Simulation summary

r2SCAN+U run on CuGeO3 in P-1 finished: cell volume (20 atoms) = 226.0 Å³
PBEsol run on wurtzite MgS finished: volume of the unit cell (Z = 2) = 90.04 Å³
r2SCAN run on AuCs2P in Cmcm, no. 63 finished: cell volume (16 atoms) = 562.6 Å³
PBEsol run on Al3GaN2P2 in P3m1, no. 156 finished: unit-cell volume (8 atoms) = 122.1 Å³